Simulation summary

r²SCAN+rVV10 run on Nb4Se3S5 (Cm) finished: volume of the conventional unit cell (24 atoms) = 493.3 Å³
HSEsol run on ZrNbRe2 (P4/mmm) finished: volume of the conventional unit cell = 66.06 Å³, number of formula units Z = 1
r2SCAN run on Ga3C (P-1) finished: volume of the conventional unit cell (Z = 12) = 812.6 Å³
r2SCAN run on Ni3HgSnS2 (R-3m) finished: volume of the conventional unit cell (hexagonal axes, Z = 3) = 341.2 Å³
r²SCAN+D3(BJ) run on HfNAt (Pmmn) finished: volume of the conventional unit cell = 148.1 Å³, number of formula units Z = 2
r²SCAN+rVV10 run on Hg2InGa (I-42d) finished: volume of the conventional unit cell = 375.7 Å³, number of atoms in the cell = 16
r2SCAN run on RhZr2Te6 (C2/m) finished: volume of the conventional unit cell = 556.4 Å³, number of atoms in the cell = 18
PBEsol run on Zr8N8Te3Se (Imm2) finished: volume of the conventional unit cell = 639.2 Å³, number of atoms in the cell = 40